Simulation summary

We ran r²SCAN on Fr2RbF3 (#71) and found that its E_g (r2SCAN, no SOC) is 5.38 eV. When Lu6SeO12 (#148) is calculated with r²SCAN, the E_g (r2SCAN, no SOC) is 2.27 eV. When Rb2SrCdF6 (#225) is calculated with r²SCAN, the E_g (r2SCAN, no SOC) is 5.49 eV. When CsTlSn2F6 (#38) is calculated with r²SCAN, the E_g (r2SCAN, no SOC) is 3.06 eV.